Within r2SCAN, LiAlGe (F-43m) (at 600 K) is found to have a lattice thermal conductivity of 8.4 W/(m K), an isotopically pure lattice thermal conductivity of 8.6 W/(m K), a lattice thermal conductivity in 100 nm grains of 5.2 W/(m K), a lattice thermal diffusivity of 3.7 mm²/s, an isochoric heat capacity of 2.26 MJ/(m³ K) and a heat capacity weighted anharmonic linewidth percent of frequency of 2.1.

Within PBEsol, CaRu2S5O (#8) is found to have a volume of 16.0 Å³ per atom.

Mo4IrRhCo2 (#123) (1 + 1 superlattice) was studied in HSE06, where its formation energy equals 0.09 eV per atom.

F on O's site next to interstitial H in wurtzite ZnO (P63mc) was studied in HSE06 (remark: F_O–H_i(+2) is lower with its parts further apart), where its binding energy (positive if they attract) (F_O(+1) + H_i(+1) → F_O–H_i(+2)) equals -0.51 eV.

In3AsTe3 (#8) (at 300 K) was studied in r2SCAN+rVV10, where its median speed (heat carriers along the best direction) equals 1.1 km/s and its median lifetime (heat carriers along the best direction) equals 16 ps.

Within PET-OMat-S (machine-learned potential), ScBiO3 (#9) (+3% biaxial strain in the (100) plane) is found to have an energy relative to the unstrained cell of 12.63 meV/atom and a mean in-plane stress, positive in tension of 4.589 GPa.

Within r2SCAN, Sc12Ti5N18 (#2) is found to have a volume of 11.0 Å³ per atom.

amorphous Zn56Si24In12Ga8 oxide was studied in r2SCAN+rVV10 (remark: a learned potential made the glass), where its harmonic heat capacity (100 K) equals 0.230 J/(g K), its harmonic heat capacity (150 K) equals 0.329 J/(g K), its harmonic heat capacity (200 K) equals 0.405 J/(g K), its harmonic heat capacity (250 K) equals 0.464 J/(g K), its harmonic heat capacity (300 K) equals 0.508 J/(g K) and its harmonic heat capacity (400 K) equals 0.569 J/(g K).

Within HSE06, Cd2ZnF6 (P-3m1) is found to have a calculated band gap of 4.53 eV.

Bi2AmO4I (P4/mmm) was studied in r2SCAN, where its energy above hull equals 0.0 meV/atom, its cohesive energy equals 4.33 eV/atom, its density equals 9.25 g/cm³ and its formation energy with spin-orbit coupling equals -1.801 eV/atom.

Within r2SCAN, MgHg2S3 (#9) (+3.6% uniaxial strain along [010], other dimensions held) is found to have a lowest optical phonon at the zone centre (negative if imaginary) of 25.03 cm⁻¹.

Y2MgNi2 (#127) was studied in r2SCAN, where its plasma frequency equals 3.51 eV, its rms Fermi velocity equals 3.72 ×10⁵ m/s, its resistivity times mean free path equals 15.9 ×10⁻¹⁶ Ω m², its lowest plasma frequency equals 3.46 eV, its highest plasma frequency equals 3.54 eV and its resistivity times mean free path along best axis equals 14.4 ×10⁻¹⁶ Ω m².

PrNiIn2 (#63) was studied in r2SCAN (remark: 4f moments left out), where its magnetic moment equals 0.00 μB per atom.

Within r2SCAN+rVV10 with HSE06 band edges, substitutional sulfur on the fluorine site (S_F) in ZrSnF6 (#13) (site 4g at 0.24 0.31 0.42) (remark: further charges may be stable) is found to have a unpaired electrons (charge +3) of 0.00, a unpaired electrons (charge +1) of 0.00, a unpaired electrons (charge 0) of 1 and a unpaired electrons (charge -1) of 0.00.

Within r2SCAN+rVV10, BiCdO2At (#11) is found to have an energy above hull of 7 meV/atom, a density of 8.27 g/cm³ and a formation energy with spin-orbit coupling of -1.002 eV/atom.

Rb2KPdO2 (Pnnm) was studied in HSE06, where its calculated band gap equals 1.83 eV.

RbSrAlF6 (#74) was studied in r2SCAN, where its energy above hull equals 24 meV/atom, its cohesive energy equals 5.09 eV/atom and its density equals 3.67 g/cm³.

Within HSE06, substitutional gallium on the indium site next to an indium-site vacancy (Ga_In–V_In) in bixbyite In2O3 is found to have a binding energy (positive if they attract) (Ga_In(0) + v_In(0) → Ga_In–v_In(0)) of 0.42 eV, a binding energy (positive if they attract) (Ga_In(0) + v_In(-1) → Ga_In–v_In(-1)) of 0.35 eV and a binding energy (positive if they attract) (Ga_In(0) + v_In(-3) → Ga_In–v_In(-3)) of 0.01 eV.

Within r2SCAN, RaCoIO6 (#149) is found to have a nearest neighbours (I–O) of 1.90 Å, a nearest neighbours (Co–O) of 1.91 Å and a nearest neighbours (Ra–O) of 2.74 Å.

C4N6 (#64) was studied in r2SCAN+rVV10, where its nearest neighbours (C–N) equals 1.15 Å and its nearest neighbours (N–N) equals 1.31 Å.

Within r2SCAN+U, scottyite (BaCu2Si2O7) is found to have a mean spins with what they induce (Cu) of 1 μB.

Within r2SCAN+rVV10, InIBr (#5) is found to have an electron effective mass of 2.90 electron masses.

Sr2ZnTaO6 (#14) was studied in HSE06, where its sizes of the largest moments within atomic spheres (O) equals 0.16 μB and its sizes of the largest moments within atomic spheres (Zn) equals 0.12 μB.

Within r2SCAN+U+rVV10, KCuVBr5 (#15) is found to have a magnetisation of 0.11 T.

Y8SiTe3S3 (#166) was studied in r2SCAN+rVV10, where its absorption of a small sphere in water (400 to 700 nm) equals 23 μm²/μm³ and its absorption of a small sphere in water (700 to 1350 nm) equals 11 μm²/μm³.

Within r2SCAN, Zr4CN3 (#166) is found to have a width of hyperbolic range of 0.00 eV and a mean interband ε2 from 800 to 2500 nm of 16.

CoPdGe2Si2 (R-3m) was studied in r2SCAN+rVV10, where its formation energy equals -0.21 eV per atom.

CoPtAl2 (Fm-3m) was studied in r2SCAN, where its volume equals 13.2 Å³ per atom.

RhGa2Sn (#63) was studied in r2SCAN, where its shear modulus equals 41.0 GPa, its Young's modulus equals 110 GPa, its Poisson ratio equals 0.34, its density equals 8.54 g/cm³, its hydrostatic bulk modulus equals 109 GPa and its universal anisotropy index equals 1.2.

Sr3P6O6N8 (#147) was studied in r2SCAN, where its rms displacement along one axis at 0 K (Sr) equals 0.044 Å, its rms displacement along one axis at 0 K (P) equals 0.038 Å, its rms displacement along one axis at 0 K (O) equals 0.057 Å and its rms displacement along one axis at 0 K (N) equals 0.053 Å.

A neutral copper-site vacancy (V_Cu) in Cs2AgCuO4 (#38) (32-atom cell, from the pure elements) was studied in r2SCAN (remark: doubtful), where its formation energy equals 5.35 eV.

Within r2SCAN, CaCo5Zn7 (Imm2) is found to have a magnetic moment of 0.54 μB per atom.